DFT results

Calculations on magnesium vanadium oxide (Mg3V2O8) (R-3m, rhombohedral) with r2SCAN yield a second-order elastic constant C11 of 210 GPa, a second-order elastic constant C12 of 69.5 GPa, a second-order elastic constant C13 of 83.5 GPa, a second-order elastic constant C33 of 241 GPa, a second-order elastic constant C44 of 72.1 GPa and a second-order elastic constant C14 of 8.6 GPa. Calculations on SmFeGe2O7 (P2_1/c, monoclinic) with r²SCAN+U yield a second-order elastic constant C11 of 184 GPa, a second-order elastic constant C12 of 81.5 GPa, a second-order elastic constant C13 of 104 GPa, a second-order elastic constant C22 of 293 GPa, a second-order elastic constant C23 of 108 GPa and a second-order elastic constant C33 of 233 GPa. With r2SCAN, we obtain for CaIrZn4 (Pmma) a second-order elastic constant C11 of 91.5 GPa, a second-order elastic constant C12 of 52.5 GPa, a second-order elastic constant C13 of 57.6 GPa, a second-order elastic constant C22 of 112 GPa, a second-order elastic constant C23 of 44.0 GPa and a second-order elastic constant C33 of 105 GPa. Calculations on Sr2CoSi2O7 (P-42_1m, tetragonal) with r²SCAN+U and HSE06 yield a second-order elastic constant C11 of 155 GPa, a second-order elastic constant C12 of 83.3 GPa, a second-order elastic constant C13 of 61.6 GPa, a second-order elastic constant C33 of 149 GPa, a second-order elastic constant C44 of 40.6 GPa and a second-order elastic constant C66 of 51.6 GPa. Calculations on Y2GeO5 (P2_1/c, monoclinic) with r2SCAN yield a second-order elastic constant C44 of 68.7 GPa, a second-order elastic constant C55 of 18.6 GPa, a second-order elastic constant C66 of 66.8 GPa, a second-order elastic constant C15 of 2.5 GPa, a second-order elastic constant C25 of -1.8 GPa and a second-order elastic constant C35 of -22.5 GPa. Calculations on RbBS3 (P21/c) with r2SCAN yield a second-order elastic constant C44 of 8.5 GPa, a second-order elastic constant C55 of 10.4 GPa, a second-order elastic constant C66 of 12.7 GPa, a second-order elastic constant C15 of -1.0 GPa, a second-order elastic constant C25 of 1.3 GPa and a second-order elastic constant C35 of -17.8 GPa. With r²SCAN+U+rVV10, we obtain for molybdenum fluoride (MoF5) (Pbcm, orthorhombic) a second-order elastic constant C44 of 12.6 GPa, a second-order elastic constant C55 of 12.4 GPa and a second-order elastic constant C66 of 10.7 GPa. With r2SCAN, we obtain for iron silicide (FeSi2) (Fm-3m, cubic) a second-order elastic constant C11 of 179 GPa, a second-order elastic constant C12 of 135 GPa and a second-order elastic constant C44 of 51.4 GPa. With r2SCAN, we obtain for KBi(NO3)Cl3 (P21/c) a second-order elastic constant C46 of -0.7 GPa. Calculations on barium palladium arsenide (BaPd5As2) (Immm, orthorhombic) with r2SCAN yield a second-order elastic constant C44 of 0.4 GPa, a second-order elastic constant C55 of 21.6 GPa and a second-order elastic constant C66 of 26.9 GPa. Calculations on Ca3Si9B36C (R3m, rhombohedral) with r2SCAN yield a second-order elastic constant C11 of 406 GPa, a second-order elastic constant C12 of 61.3 GPa, a second-order elastic constant C13 of 51.5 GPa, a second-order elastic constant C33 of 372 GPa, a second-order elastic constant C44 of 138 GPa and a second-order elastic constant C14 of -17.7 GPa. Calculations on ordered AgSn0.5Ge0.5Se2 (Pmn2_1, orthorhombic) with r²SCAN+rVV10 yield a second-order elastic constant C11 of 113 GPa, a second-order elastic constant C12 of 31.7 GPa, a second-order elastic constant C13 of 28.4 GPa, a second-order elastic constant C22 of 53.7 GPa, a second-order elastic constant C23 of 21.1 GPa and a second-order elastic constant C33 of 65.1 GPa.